Simulation summary

LiMgAs (F-43m) by derived from r2SCAN and from the RPA on the volume (on r2SCAN's orbitals) => shrinkage by the RPA -0.5 %